DFT results

Task: estimate the rigid-ion Morse (force field) result for NiFe₂TiO₆ (R3).
Answer: unit cell volume (hexagonal axes, Z = 3) 297.0 Å³

Q: What does r2SCAN meta-GGA give for VMoO5F (Pc)?
A: The unit-cell volume is 409.3 Å³, the number of atoms in the cell is 32 and the volume per atom is 12.79 Å³.

Task: estimate the r2SCAN meta-GGA result for Hf₈GeSi₇ (P-1).
Answer: cell volume V (32 atoms) 546.2 Å³ and volume per atom 17.07 Å³

Task: estimate the GGA-PBEsol result for La₂V₂Si₃ (C2/m).
Answer: volume of the unit cell (Z = 2) 300.5 Å³ and volume per atom 21.47 Å³